Task: estimate the DFT (PBEsol) result for Y₃ScP₄ (Pm3̄m).
Answer: cell volume (8 atoms) 168.6 Å³

Q: What does PET-OMat-S (machine-learned potential) give for MoCrTe₆ (Fm3̄m)?
A: The cell volume is 1224 Å³ and the number of formula units Z is 4.

Q: What does WC give for TaTiC₂ (P4/mmm)?
A: The cell volume (4 atoms) is 42.11 Å³.

Task: estimate the optB88-vdW result for Au₂HgSnSSe₃ (Cm).
Answer: cell volume (16 atoms) 443.6 Å³

Task: estimate the r2SCAN+rVV10 result for InSiTe₃ (P3̄1m).
Answer: cell volume (Z = 2) 312.8 Å³

Q: What does RPBE give for fcc Nb?
A: The cell volume (4 atoms) is 75.93 Å³.

Task: estimate the r2SCAN+rVV10 result for YbBrF (P4/nmm).
Answer: cell volume (Z = 2) 115.5 Å³

Task: estimate the DFT-LDA result for Cu3AsSe4 (P-43m).
Answer: cell volume (8 atoms) 166.0 Å³

Task: estimate the DFT (r2SCAN) result for HfRu₃B (Pm3̄m).
Answer: cell volume 68.45 Å³, number of atoms in the cell 5 and volume per atom 13.69 Å³

Q: What does r2SCAN+U give for SrTi11O20 (P-1)?
A: The cell volume (64 atoms) is 714.9 Å³.

Task: estimate the DFT (r2SCAN) result for ordered Ba₀.₅Ca₀.₅NiRuGe₂ (C222).
Answer: cell volume (20 atoms) 377.0 Å³

Q: What does GFN1-xTB (tight binding) give for Bi₄Te₂Se (R3̄m)?
A: The cell volume (hexagonal axes, 21 atoms) is 629.6 Å³.

Q: What does DFT (PBEsol) give for TiNi₂B (Fm3̄m)?
A: The cell volume (Z = 4) is 164.2 Å³.

Task: estimate the optB86b-vdW result for Ta3Mo5 (Immm).
Answer: cell volume (Z = 2) 260.8 Å³ and volume per atom 16.30 Å³

Q: What does DFT (r2SCAN) give for Ca₂Ir₃Ge₅ (C2/c)?
A: The cell volume (Z = 4) is 722.8 Å³.

Q: What does hybrid DFT (HSE06) give for SrZn (R3̄m)?
A: The cell volume (hexagonal axes) is 428.4 Å³ and the number of atoms in the cell is 12.

Q: What does PET-OMAD-S+D3(BJ) (machine-learned potential) give for NaLiS (P6₃/mmc)?
A: The cell volume is 95.78 Å³ and the number of atoms in the cell is 6.

Task: estimate the DFT (r2SCAN) result for ScPd₆PbGe (P6̄).
Answer: cell volume (9 atoms) 149.0 Å³

Task: estimate the PET-OMat-S+D3(BJ) (machine-learned potential) result for Bi4Sb2Te9 (C2/m).
Answer: cell volume (30 atoms) 1000 Å³

Q: What does rigid-ion Morse (force field) give for Mg₂ZrSiO₆ (R3)?
A: The cell volume (hexagonal axes, 30 atoms) is 315.8 Å³.

Q: What does r2SCAN+rVV10 give for Ca₂Pd₂Ga (C2/c)?
A: The cell volume (20 atoms) is 420.0 Å³.

Task: estimate the DFT (PBEsol) result for HfWO₄ (Cmmm).
Answer: cell volume 142.2 Å³ and number of formula units Z 2

Q: What does DFT (r2SCAN) give for B₅N₂SbPAs (Cm)?
A: The cell volume (Z = 2) is 212.3 Å³.

Task: estimate the DFT (r2SCAN) result for NaZn₂(SeO₃)₂(OH) (Pnma).
Answer: cell volume 670.3 Å³ and number of formula units Z 4

Task: estimate the HSE06+D3 result for CuIn₂PSe₂ (I4̄m2).
Answer: cell volume 289.1 Å³ and number of atoms in the cell 12

Q: What does DFT (PBEsol) give for KSb₂ (C2/m)?
A: The cell volume is 215.4 Å³, the number of formula units Z is 2 and the volume per atom is 35.91 Å³.

Q: What does OFR2 give for MgScCu2 (Fm-3m)?
A: The cell volume is 250.8 Å³ and the number of atoms in the cell is 16.

Q: What does DFT (r2SCAN) give for MnCo₂CuN (P4/mmm)?
A: The cell volume (Z = 1) is 54.03 Å³.

Q: What does DFT (r2SCAN) give for Ba₆AlBiSb (P6̄)?
A: The cell volume (9 atoms) is 394.2 Å³.

Q: What does DFT (r2SCAN) give for V3B4 (Immm)?
A: The cell volume is 118.4 Å³ and the number of atoms in the cell is 14.

Q: What does DFT (r2SCAN) give for ordered Al₀.₂Sc₀.₈N (I4/m)?
A: The cell volume is 217.9 Å³, the number of atoms in the cell is 20 and the volume per atom is 10.89 Å³.

Q: What does EAM (force field) give for PdPtCu₅ (Cm)?
A: The cell volume is 177.4 Å³ and the number of formula units Z is 2.